[r2SCAN] CsCuF4 (P4/nmm): cell volume (Z = 4) = 375.1 Å³
[r2SCAN+SOC] LaYRuPd (#216): cell volume (Z = 4) = 351.0 Å³
[r2SCAN] chalcopyrite cadmium germanium arsenide (#122): cell volume = 404.2 Å³, number of formula units Z = 4, volume per atom = 25.26 Å³
[r2SCAN] KLiCrO4 (#33): cell volume (56 atoms) = 828.2 Å³
[PBEsol] Ta2Mo4C3 (#8): cell volume = 228.9 Å³, number of formula units Z = 2
[r2SCAN] Ba5Zr2P3 (#123): cell volume (10 atoms) = 380.5 Å³
[r2SCAN+rVV10] K2TaBiO6 (Fm-3m): cell volume = 535.3 Å³, number of formula units Z = 4
[PBEsol] CsRb3P2F10 (#25): cell volume = 311.4 Å³, number of formula units Z = 1
[r2SCAN+rVV10] Cs6BiH2I (#44): cell volume = 834.8 Å³, number of atoms in the cell = 20, volume per atom = 41.74 Å³
[r2SCAN+D3(BJ)] BiSe2 (bismuth diselenide) (#12): cell volume (Z = 8) = 667.7 Å³
[r2SCAN+rVV10] CsSrCuI4 (P21/m): cell volume (14 atoms) = 553.1 Å³
[vdW-DF-cx] fcc palladium: cell volume = 58.42 Å³, number of atoms in the cell = 4, volume per atom = 14.60 Å³
[optB88-vdW] HfTiSe2Te2 (#164): cell volume = 160.9 Å³, number of formula units Z = 1, volume per atom = 26.82 Å³
[r2SCAN] Zr6MnIr5 (#65): cell volume (Z = 2) = 427.7 Å³, volume per atom = 17.82 Å³
[HISS] NaBTiO4 (#82): cell volume (Z = 2) = 175.5 Å³
[r2SCAN] Sc4Ag2InAl (#166): cell volume (hexagonal axes) = 494.8 Å³, number of atoms in the cell = 24
[PBEsol] VNbCN (C2/m): cell volume = 157.5 Å³, number of atoms in the cell = 16
[BEEF-vdW] Cd4SSe2Te (R3m): cell volume (hexagonal axes) = 747.1 Å³, number of formula units Z = 3
[PET-MAD-S 1.6 (machine-learned potential)] Tl5F3Br2 (#12): cell volume = 576.1 Å³, number of atoms in the cell = 20
[MACE-MPA-0 (machine-learned potential)] Ca3HfCrO7 (#107): cell volume (Z = 2) = 313.9 Å³
[r2SCAN] Ga5Al (P21/m): cell volume (Z = 2) = 215.5 Å³
[HSE06] Ba3AsN (#176): cell volume = 309.6 Å³, number of formula units Z = 2
[r2SCAN+rVV10] NaTl2NbSe4 (#82): cell volume (16 atoms) = 505.0 Å³
[r2SCAN] Ga3N2 (#156): cell volume = 1018 Å³, number of formula units Z = 16
[PBEsol] Ti6IrBi (Pm-3): cell volume = 131.7 Å³, number of formula units Z = 1
[PBEsol] Hf2WGa2 (P4/mbm): cell volume (10 atoms) = 173.0 Å³
[r2SCAN] RbH3As4O12 (#1): cell volume = 253.0 Å³, number of atoms in the cell = 20, volume per atom = 12.65 Å³
[r2SCAN] NiAsO4 (#109): cell volume (Z = 4) = 222.0 Å³
[PET-OMat-S (machine-learned potential)] CoNiB (#69): cell volume = 207.5 Å³, number of atoms in the cell = 24
[SevenNet-0 (machine-learned potential)] Ga4P2AsSb (Amm2): cell volume = 372.7 Å³, number of formula units Z = 2
[r2SCAN+rVV10] epsilon-NiIn (P6/mmm): cell volume (6 atoms) = 100.8 Å³
[r2SCAN] Ti2CuBe16 (#160): cell volume (hexagonal axes, 57 atoms) = 510.7 Å³